First-principles data

r2SCAN with HSE06 band edges gives an AuGa$_2$ contact to diamond (110) (remark: this method failed its lab check) an electron injection barrier of 4.17 eV and a hole injection barrier of 1.13 eV. r2SCAN with HSE06 band edges gives NbS on AlGaSb2(110) (remark: this method failed its lab check) an electron injection barrier of 0.78 eV and a hole injection barrier of 0.06 eV. r2SCAN+rVV10 with HSE06 band edges predicts that Pm-3m TmMg(110) on P42/mnm TiO2(110) (remark: this method failed a lab check: a barrier's change between two metals on one substrate; 4f levels left out) has an electron injection barrier of 0.35 eV and a hole injection barrier of 3.02 eV. r2SCAN+rVV10 with HSE06 band edges gives face-centered cubic Ag (100) on top of pyrite-type PtAs$_2$ (100) (remark: this method failed a lab check: a barrier's change between two metals on one substrate) an electron injection barrier of 0.337 eV. r2SCAN+rVV10 with HSE06 band edges predicts that NaCl-type ThGe (100) on top of orthorhombic NaAlF$_4$ (010) (remark: this method failed a lab check: a barrier's change between two metals on one substrate) has an electron injection barrier of 2.37 eV and a hole injection barrier of 6.92 eV. r2SCAN+rVV10 with HSE06 band edges gives the B-type pentoxide-structured Nb$_2$O$_5$ (100)/Cr (110) interface an electron injection barrier of 0.40 eV. r2SCAN+rVV10 with HSE06 band edges gives γ′-Cu$_3$Al (001) on top of rhombohedral ZnGeO$_3$ (0001) (remark: this method failed a lab check: a barrier's change between two metals on one substrate) an electron injection barrier of 0.44 eV and a hole injection barrier of 4.02 eV. r2SCAN with HSE06 band edges gives a VP contact to 3C-SiC (001) (remark: this method failed its lab check) an electron injection barrier of 0.61 eV and a hole injection barrier of 1.61 eV.